Calculated properties

Compound	Space group	System	Functional	Remark	Result
NaLaTiO4	P4/nmm	-	DD-r2SCANH	-	calculated lowest direct band-gap energy E_dir 5.354 eV
BaSeO₄ (barium selenate)	No. 14	-	DFT (r2SCAN)	-	effective mass of electrons 0.58 m_0
CdHgSeTe	No. 160	-	hybrid DFT (HSE06)	-	calculated E_gap 0.2 eV
PbMg₄SeTe₄	No. 139	-	DFT-LDA	-	effective mass of electrons 0.25 m_0
CaAuAs	P63mc	neutral As-on-Au antisite, 24-atom cell, from the pure elements	hybrid DFT (HSE06)	doubtful: it includes the strain energy of another functional's geometry	E_f 1.7 eV
NaBa₄B₃N₆	No. 229	free holes	r2SCAN with spin–orbit coupling	-	absolute Seebeck coefficient S(T = 300 K) at doping level N = 1e+18 cm⁻³ 578 μV K⁻¹; absolute Seebeck coefficient S(T = 300 K) at doping level N = 1e+19 cm⁻³ 382 μV K⁻¹; absolute Seebeck coefficient S(T = 300 K) at doping level N = 1e+20 cm⁻³ 202 μV K⁻¹; absolute Seebeck coefficient S(T = 300 K) at doping level N = 1e+21 cm⁻³ 104 μV K⁻¹
BaSrSn2Se4	P2/m	Sn vacancy, site 1f at 0 0.5 0.5, in the growth that favours it most	r2SCAN+rVV10 with HSE06 band edges	further charges may be stable; By its imaginary polar vibration the perfect crystal would distort at 0 K, and these numbers are for the undistorted form	E_f(q = -1, EF = E_VBM) 1.45 eV; E_f(q = -2, EF = E_VBM) 1.57 eV
Rb₂Zn₃GeP₄	No. 21	-	DFT (r2SCAN)	-	occupation n_4p per Rb atom 6.0; DOS-weighted average of E − E_VBM over occupied Rb 4p states -11.67 eV; occupation n_3d per Zn atom 10; DOS-weighted average of E − E_VBM over occupied Zn 3d states -7.14 eV; occupation n_4s per Ge atom 1.3; DOS-weighted average of E − E_VBM over occupied Ge 4s states -9.95 eV
ZrNbGe	No. 139	-	DFT (r2SCAN)	-	ε″ (interband, 0.5 eV) 39; ε″ (interband, 0.75 eV) 36; ε″ (interband, 1 eV) 35; ε″ (interband, 1.25 eV) 28; ε″ (interband, 1.5 eV) 26; ε″ (interband, 2 eV) 26
NaInSb₂	No. 113	temperature: 300	Boltzmann equation in r2SCAN+rVV10	-	lattice thermal conductivity (κxx + κyy + κzz)/3 at 300 K (r2SCAN, BTE) 1.30 W/(m K); r2SCAN BTE phonon thermal conductivity κph in the direction of poorest heat conduction at 300 K 0.56 W/(m K); ratio of κL in the most conductive direction to that in the least conductive at 300 K (Boltzmann transport, r²SCAN) 2.99; average phonon linewidth-to-frequency ratio at 300 K from the Boltzmann transport equation with r2SCAN 4.70 %; relative coherence contribution to the lattice thermal conductivity at 300 K (BTE, r2SCAN) 8.18 %
Hf₅SnGe₂	No. 140	-	DFT (r2SCAN)	-	E_f -0.6 eV atom⁻¹
beta-hafnium nitride iodide	-	-	r2SCAN+rVV10	-	E_above_hull 40 meV per atom; cohesive energy 5.95 eV atom⁻¹; mass density 8.58 g/cm3; formation energy per atom including spin-orbit coupling -1.626 eV atom⁻¹
AgCd₂AlTe₄	No. 121	at T = 300 K	r2SCAN+rVV10	-	percentage ratio of third-order to harmonic forces under classical thermal sampling 23; Γ_4ph as a percentage of Γ_total for heat-carrying phonons 28; percentage contribution of tunneling to thermal conductivity 4
SrCaCl₂Br₂	No. 2	-	DFT (PBEsol)	without LO-TO splitting	highest-frequency Γ mode without LO–TO splitting 220 cm^-1
Nb₂MnFe	No. 225	-	DFT (r2SCAN)	-	occupation n_4d per Nb atom 4.3; band center ε_4d − EF of occupied Nb states -2.69 eV; occupation n_3d per Mn atom 5.9; band center ε_3d − EF of occupied Mn states -1.83 eV; occupation n_3d per Fe atom 6.8; band center ε_3d − EF of occupied Fe states -2.21 eV
RbAuPuSe₃	No. 63	-	hybrid DFT (HSE06)	-	calculated E_gap 0.5 eV
HfSnSe₂Te₂	No. 164	-	r2SCAN+rVV10	-	calculated E_gap 0.0 eV
Sr₂MnHfS₅	No. 36	-	r2SCAN shifted to the HSE06 gap	-	calculated optical absorption onset relative to Eg 0.44 eV; photon energy at which the direct absorption coefficient reaches 10 μm⁻¹ 3.15 eV; direct-transition absorption coefficient α(589 nm) 0.42 per μm; theoretical maximum power conversion efficiency of a 0.5 μm thick solar cell from direct absorption 12.5 %
Ga₂SnTe	No. 122	-	r2SCAN with spin–orbit coupling	The undoped crystal's own electrons and holes change the coefficient by 10 μV/K or more up to 10¹⁹ per cm³ at 600 K and up to 10¹⁹ at 900 K, and the second set's often at heavier doping and lower temperature too. Those values, of which some even have their sign reversed, hang on the gap, and on giving electrons and holes the same relaxation time. r2SCAN usually makes a gap too narrow. HSE06 gives these bands a gap of 0.56 eV	thermoelectric power of the undoped crystal parallel to the a axis at 300 K -289 μV K⁻¹; thermoelectric power of the undoped crystal parallel to the a axis at 600 K -169 μV K⁻¹; thermoelectric power of the undoped crystal parallel to the a axis at 900 K -174 μV K⁻¹; intrinsic Scc(300 K) -294 μV K⁻¹; intrinsic Scc(600 K) -172 μV K⁻¹; intrinsic Scc(900 K) -177 μV K⁻¹
In₄Ga₂P₅As	No. 156	+4.5% axial strain in the [1-100] direction	GFN1-xTB (tight binding)	-	E_strain 11.41 meV per atom; longitudinal stress in uniaxial tension (+) or compression (−) 3.302 GPa
CaCoIr	No. 74	-	DFT (r2SCAN)	-	total magnetic moment per atom 0.0 μB per atom
yavapaiite-type BaGe(PO₄)₂	-	-	r2SCAN0	-	E_f -2.6 eV atom⁻¹
ferroelectric sodium nitrite	-	-	DFT (r2SCAN)	-	powder SHG coefficient 3.08 pm/V; maximum SHG coefficient d for parallel pump and harmonic polarizations 5.13 pm/V; Miller's delta 1.833 pm/V
hexagonal MoS₂(0001) on top of cubic CaTe(100)	-	-	r2SCAN+rVV10 with HSE06 band edges	-	valence band offset of MoS₂ with respect to CaTe -0.83 eV; conduction band offset of MoS₂ with respect to CaTe -1.40 eV
V₄IrNi₃	No. 166	at 1.5 GPa	DFT (PBEsol)	-	total magnetic moment per atom 0.1 μB per atom
melt-quenched amorphous (Al₀.₆Y₀.₄)₂O₃	-	-	r2SCAN+rVV10	a learned potential made the glass	ρ 4.041 g/cm3; Young's modulus of elasticity 121.314 GPa; mean cationic coordination number ⟨CN⟩ 5.254; average bond length d_avg 2.054 Å; ΔEf -3.489 eV atom⁻¹
YTaN₂O	No. 99	at 10 GPa	DFT (r2SCAN)	-	C13 147.1 GPa; C33 242.7 GPa; C44 46.82 GPa; Poisson's ratio (Hill) 0.338; polycrystalline longitudinal sound velocity 6.028 km/s; vt (polycrystal) 2.981 km/s
rutile magnesium difluoride	No. 136	Fᵢ center	r2SCAN with HSE06 band edges	-	zero-phonon transition energy for electron capture by the q = 0 defect 6.28 eV; reorganization energy for electron capture by the q = 0 defect 2.56 eV; Eem (radiative e⁻ capture, initial charge 0) 3.72 eV; full width at half maximum of the emission band at 300 K for electron capture at charge 0 1.04 eV
Tl₂Au₂P₂Se₆	No. 12	-	r2SCAN with spin–orbit coupling	The undoped crystal's own electrons and holes change the coefficient by 10 μV/K or more up to 10¹⁸ per cm³ at 900 K, and the second set's often at heavier doping and lower temperature too. Those values hang on the gap, and on giving electrons and holes the same relaxation time. r2SCAN usually makes a gap too narrow. HSE06 gives these bands a gap of 1.55 eV	undoped electrical conductivity over relaxation time at 600 K 0.00018 ×10¹⁸ per Ω m s; undoped electrical conductivity over relaxation time at 900 K 0.012 ×10¹⁸ per Ω m s
KInBrCl	P4mm	-	hybrid DFT (HSE06)	-	calculated Eg (direct) 2.05 eV; calculated fundamental gap including spin–orbit effects 2.02 eV
BaAuScTe₂Se	No. 63	-	r2SCAN+rVV10	-	electron effective mass along [100] 0.40 m_0; electron effective mass along [010] 1.3 m_0; electron effective mass along c 1.4 m_0
Mg₂Zn₃SeS₄	No. 119	-	DFT (r2SCAN)	-	piezoelectric stress coefficient e33 maximized over crystal orientation 0.25 C/m2; max. longitudinal piezo coefficient d 3.5 pC/N; maximum shear piezoelectric coefficient d 7.4 pC/N; absolute value of the hydrostatic piezoelectric charge coefficient 0.0 pC/N; longitudinal g_max 49.9 mV m/N; square of the maximum thickness-mode electromechanical coupling factor 0.8 %